Crystal & Symmetry & Method & Net moment per formula unit [μB] \\
\hline
hexagonal YRh3Si2 & P6/mmm & r2SCAN+rVV10 & 0.00 \\
Ce2Fe12P7 & P-6 & r²SCAN & 0.31 \\
cubic LaAuSn & F-43m & GGA-PBE & 0.00 \\
monoclinic Th2Ni3S2 & P2_1/c & r²SCAN & 0.00 \\